Computed values

[r2SCAN meta-GGA] orthorhombic Y2Au8Ga (Immm): average Bader volume of Y = 13.9 Å3, average Bader volume of Au = 21.9 Å3, average Bader volume of Ga = 12.8 Å3
[r2SCAN meta-GGA] beta-rhenium dioxide: average Bader volume of Re = 10.4 Å3, average Bader volume of O = 10.4 Å3
[r2SCAN meta-GGA] orthorhombic Na2BeS2 (Ibam): average Bader volume of Na = 9.4 Å3, average Bader volume of Be = 2.0 Å3, average Bader volume of S = 35.4 Å3
[r2SCAN meta-GGA] monoclinic Cs2PoF7 (C2/c): average Bader volume of Cs = 34.9 Å3, average Bader volume of Po = 12.1 Å3, average Bader volume of F = 15.2 Å3